compound & space group & method & result \\
\hline
TiFeIrAl & F$\bar{4}$3m & r²SCAN & formation energy -0.79 eV atom⁻¹ \\
W6B4C & Pbam & r²SCAN & ħω_p 3.29 eV; rms electron group velocity at E$_F$ 3.93 ×10⁵ m/s; product of resistivity and mean free path 19.5 ×10⁻¹⁶ Ω m²; smallest intraband plasma frequency 2.33 eV; highest plasma frequency ω$_p$ in any direction 4.45 eV; ρλ along the most favorable axis 11.4 ×10⁻¹⁶ Ω m² \\